Zn2TeSe in Cm, No. 8, p-type conduction by HSE06 + SOC -> peak τ-scaled power factor σS²/τ at 300 K 5.7 ×10¹⁰ W/(m K² s), peak τ-scaled power factor σS²/τ at 600 K 19 ×10¹⁰ W/(m K² s), peak τ-scaled power factor σS²/τ at 900 K 33 ×10¹⁰ W/(m K² s)
IrP2 in P2_1/c, No. 14, p-type conduction by HSE06 + SOC -> peak τ-scaled power factor σS²/τ at 300 K 18 ×10¹⁰ W/(m K² s), peak τ-scaled power factor σS²/τ at 600 K 50 ×10¹⁰ W/(m K² s), peak τ-scaled power factor σS²/τ at 900 K 81 ×10¹⁰ W/(m K² s)
K2PO2N in Cmcm by r²SCAN -> hull distance 19 meV/atom, cohesive energy of the solid 4.41 eV atom⁻¹, mass density 2.70 g/cm^3
CrV(P2O7)2 in P1, No. 1 by r2SCAN+U shifted to the HSE06 gap -> n(0) 1.99, high-frequency dielectric constant 3.95, real part of the complex refractive index at 589 nm 2.42, static electronic birefringence 0.197, birefringence at 589 nm 0.374, direct absorption onset at α = 1 μm⁻¹ 1.75 eV
Ni6Pt12Cu in R-3, No. 148 by r²SCAN -> magnetic polarization J 0.39 T, electron spin polarisation at εF -39 %
La12Ni6Ga in Im-3, No. 204 by r²SCAN -> shear modulus G 11.6 GPa, E 31.7 GPa, lateral contraction ratio ν 0.37, mass density 6.62 g/cm^3, B 39.6 GPa, universal elastic anisotropy (AU) 0.25
Hf3Pd2Cu2As4 in Pm, No. 6 by HSE06 -> theoretical band gap 0.00 eV
VSnS2Se2 in P-3m1, +1% biaxial strain in the (0001) plane by r2SCAN+D3(BJ) -> lowest ω_opt(Γ) (< 0 if imaginary) 27.60 1/cm
Na2Ce2US6 in C2/m, No. 12 by r2SCAN+rVV10 -> formation enthalpy -1.96 eV atom⁻¹
NpBr2F in R3m, No. 160 by r2SCAN+rVV10 -> F 2p electron count per atom (filled states) 5.4, mean energy of the filled fluorine 2p states measured from the valence band edge -6.59 eV
SrGe2O5 in P-1, No. 2, absolute temperature 600 K by r²SCAN -> median mean free path Λ of thermal energy carriers 8.7 nm, median vg (heat carriers) 3.2 km/s, median phonon lifetime (heat-carrying modes) 2.5 ps
Mg2ZnWO6 in R3, No. 146 by HSE06 -> Young's modulus E from the HSE06 hybrid functional 200 GPa, HSE06 shear modulus G 79 GPa, incompressibility 144.1 GPa
PtRh2 in I4/mmm by AM05 -> density of states N(E) averaged over approximately EF ± 0.2 eV 1.643 states/eV per atom, ⟨vF⟩ 4.098 10⁵ m/s
MoMnFeGa in F-43m by HSE06 (remark: doubtful: it includes the strain energy of another functional's geometry) -> formation enthalpy 0.59 eV atom⁻¹
RbNaPbCl6 in P312 by r2SCAN+rVV10 shifted to the HSE06 gap -> n(0) 1.73, high-frequency dielectric constant 2.98, real part of the complex refractive index at 589 nm 1.79, static electronic birefringence 0.009, birefringence at 589 nm 0.016, Abbe number Vd 13
Ruddlesden–Popper Sr3Ti2O7 in I4/mmm, No. 139, vanadium incorporated on the Ti sublattice by r2SCAN with HSE06 band edges -> full width at half maximum of the emission band at 300 K for hole capture at charge 0 0.63 eV